NaGaTe2 [I4/mcm]
functional: ensemble Monte Carlo (on r2SCAN's valleys corrected by HSE06)
remark: with the atoms held under strain
drop in electron drift velocity from its peak to its value at twice the peak field: 28 %
electron peak velocity v_peak: 1.03 10⁷ cm/s
applied field needed to bring electrons to 90% of their highest drift velocity: 30 kV/cm
longitudinal electron mobility (∥ E, Monte Carlo): 310 cm² V⁻¹ s⁻¹
electron peak-velocity field: 40 kV/cm
average electron energy at 20 kV/cm: 0.065 eV